Computed values

compound & symmetry & functional & result \\
\hline
Mg$_2$Ni$_4$ZnGe$_3$ & P$\bar{4}$m2 & r2SCAN meta-GGA & elastic constant (C11) 119 GPa; elastic constant (C12) 105 GPa; elastic constant (C13) 115 GPa; elastic constant (C33) 181 GPa; elastic constant (C44) 26.7 GPa; elastic constant (C66) 42.5 GPa \\
C$_{12}$H$_8$CoN$_8$ & P$\bar{1}$ & r2SCAN+rVV10 & elastic constant (C44) 12.7 GPa; elastic constant (C55) 6.3 GPa; elastic constant (C66) 4.7 GPa; elastic constant (C14) 3.3 GPa; elastic constant (C15) 1.9 GPa; elastic constant (C16) -1.2 GPa \\
Mo$_2$FeB$_2$ & P4/mbm & r2SCAN meta-GGA & elastic constant (C11) 470 GPa; elastic constant (C12) 188 GPa; elastic constant (C13) 190 GPa; elastic constant (C33) 516 GPa; elastic constant (C44) 237 GPa; elastic constant (C66) 187 GPa \\
Ca$_3$Bi$_2$O & Cmcm & r2SCAN+rVV10 & elastic constant (C44) 20.2 GPa; elastic constant (C55) 18.2 GPa; elastic constant (C66) 25.5 GPa \\
Sc6Ag5In & Cmmm & r2SCAN meta-GGA & elastic constant (C11) 142 GPa; elastic constant (C12) 41.7 GPa; elastic constant (C13) 74.3 GPa; elastic constant (C22) 144 GPa; elastic constant (C23) 72.4 GPa; elastic constant (C33) 110 GPa \\
Sr$_6$ZnAl & I4/mmm & r2SCAN meta-GGA & elastic constant (C11) 32.9 GPa; elastic constant (C12) 10.0 GPa; elastic constant (C13) 11.2 GPa; elastic constant (C33) 28.4 GPa; elastic constant (C44) 12.5 GPa; elastic constant (C66) 17.4 GPa \\
Zn$_3$Ni$_2$Mn$_4$O$_{12}$ & C2/c & r2SCAN+U & elastic constant (C44) 91.3 GPa; elastic constant (C55) 93.5 GPa; elastic constant (C66) 89.5 GPa; elastic constant (C15) 10.9 GPa; elastic constant (C25) -4.7 GPa; elastic constant (C35) 5.8 GPa \\
Sc$_2$AsTe & R3m & r2SCAN meta-GGA & elastic constant (C11) 139 GPa; elastic constant (C12) 42.9 GPa; elastic constant (C13) 46.9 GPa; elastic constant (C33) 153 GPa; elastic constant (C44) 53.8 GPa; elastic constant (C14) -8.0 GPa \\
Sc2InAl2 & Cmmm & r2SCAN meta-GGA & elastic constant (C11) 155 GPa; elastic constant (C12) 54.0 GPa; elastic constant (C13) 53.0 GPa; elastic constant (C22) 144 GPa; elastic constant (C23) 50.6 GPa; elastic constant (C33) 126 GPa \\
ZrAuZnGa & Pmmm & r2SCAN meta-GGA & elastic constant (C11) 189 GPa; elastic constant (C12) 106 GPa; elastic constant (C13) 101 GPa; elastic constant (C22) 171 GPa; elastic constant (C23) 86.4 GPa; elastic constant (C33) 172 GPa \\
Y$_6$MnS$_8$ & Fm$\bar{3}$m & r2SCAN meta-GGA & elastic constant (C11) 208 GPa; elastic constant (C12) 27.0 GPa; elastic constant (C44) 35.1 GPa \\
LaCr$_2$Al$_{20}$ & Fd$\bar{3}$m & r2SCAN meta-GGA & elastic constant (C11) 168 GPa; elastic constant (C12) 51.4 GPa; elastic constant (C44) 64.3 GPa \\
Ca$_3$Zn$_4$Ga$_2$ & C2/m & r2SCAN meta-GGA & elastic constant (C46) -6.3 GPa \\
Ca$_2$Mn$_3$O$_8$ & C2/m & r2SCAN+U & elastic constant (C46) 0.1 GPa \\
AlB2BiO6 & C2 & r2SCAN meta-GGA & elastic constant (C11) 137 GPa; elastic constant (C12) 34.0 GPa; elastic constant (C13) 54.0 GPa; elastic constant (C22) 23.9 GPa; elastic constant (C23) -0.7 GPa; elastic constant (C33) 89.8 GPa \\
Ti$_4$Ta$_4$W$_3$ & C2/m & r2SCAN meta-GGA & elastic constant (C46) -0.4 GPa \\
NiV$_2$O$_6$ & C2/m & r2SCAN+U & elastic constant (C46) -5.4 GPa \\
TiCoB & P$\bar{6}$2m & r2SCAN meta-GGA & elastic constant (C11) 489 GPa; elastic constant (C12) 121 GPa; elastic constant (C13) 153 GPa; elastic constant (C33) 432 GPa; elastic constant (C44) 196 GPa \\
La$_4$ScIn$_3$ & I4/mmm & r2SCAN meta-GGA & elastic constant (C11) 64.1 GPa; elastic constant (C12) 11.6 GPa; elastic constant (C13) 42.3 GPa; elastic constant (C33) 78.1 GPa; elastic constant (C44) 38.5 GPa; elastic constant (C66) 8.4 GPa \\
Nb2Se3 & C2/m & r2SCAN meta-GGA & elastic constant (C44) 60.7 GPa; elastic constant (C55) 40.1 GPa; elastic constant (C66) 51.1 GPa; elastic constant (C15) -14.9 GPa; elastic constant (C25) -25.7 GPa; elastic constant (C35) -30.3 GPa \\
La$_3$RhSe$_2$ & I4/mmm & r2SCAN+rVV10 & elastic constant (C11) 91.8 GPa; elastic constant (C12) 59.7 GPa; elastic constant (C13) 39.9 GPa; elastic constant (C33) 163 GPa; elastic constant (C44) 26.8 GPa; elastic constant (C66) 53.6 GPa \\
Y4SnSb2Se & P2/m & r2SCAN+rVV10 & elastic constant (C11) 116 GPa; elastic constant (C12) 35.8 GPa; elastic constant (C13) 46.3 GPa; elastic constant (C22) 109 GPa; elastic constant (C23) 49.7 GPa; elastic constant (C33) 102 GPa \\
La$_2$AuGaTe$_5$ & Cmc2$_1$ & r2SCAN+rVV10 & elastic constant (C44) 15.8 GPa; elastic constant (C55) 25.2 GPa; elastic constant (C66) 27.9 GPa \\
TmCuPb & P6$_3$mc & r2SCAN meta-GGA & elastic constant (C11) 155 GPa; elastic constant (C12) 64.4 GPa; elastic constant (C13) 41.0 GPa; elastic constant (C33) 128 GPa; elastic constant (C44) 62.1 GPa \\
HfPdAl & P$\bar{6}$2m & r2SCAN meta-GGA & elastic constant (C11) 245 GPa; elastic constant (C12) 98.5 GPa; elastic constant (C13) 130 GPa; elastic constant (C33) 189 GPa; elastic constant (C44) 97.9 GPa \\
PdBiAs2 & C2/m & r2SCAN meta-GGA & elastic constant (C46) -6.9 GPa \\
SrFePdAl$_5$ & Imm2 & r2SCAN meta-GGA & elastic constant (C11) 129 GPa; elastic constant (C12) 51.8 GPa; elastic constant (C13) 31.0 GPa; elastic constant (C22) 150 GPa; elastic constant (C23) 48.4 GPa; elastic constant (C33) 129 GPa \\
AgAu$_6$Ga & Amm2 & r2SCAN meta-GGA & elastic constant (C44) 20.5 GPa; elastic constant (C55) 6.6 GPa; elastic constant (C66) 13.0 GPa \\
MgNiCo$_5$O$_{12}$ & P1 & r2SCAN+U+rVV10 & elastic constant (C44) 20.7 GPa; elastic constant (C55) 20.1 GPa; elastic constant (C66) 129 GPa; elastic constant (C14) -0.4 GPa; elastic constant (C15) -3.0 GPa; elastic constant (C16) -2.0 GPa \\
Mg$_2$Mn$_{12}$P$_7$ & P$\bar{6}$ & r2SCAN meta-GGA & elastic constant (C11) 194 GPa; elastic constant (C12) 58.7 GPa; elastic constant (C13) 58.4 GPa; elastic constant (C33) 164 GPa; elastic constant (C44) 78.5 GPa \\
C$_{14}$H$_{24}$AuKN$_2$O$_6$S$_2$ & P$\bar{1}$ & r2SCAN+rVV10 & elastic constant (C11) 19.2 GPa; elastic constant (C12) 8.2 GPa; elastic constant (C13) 8.6 GPa; elastic constant (C22) 19.4 GPa; elastic constant (C23) 10.3 GPa; elastic constant (C33) 20.1 GPa \\
Sn2TeSe & Pmc21 & r2SCAN+rVV10 & elastic constant (C44) 17.4 GPa; elastic constant (C55) 13.3 GPa; elastic constant (C66) 35.6 GPa \\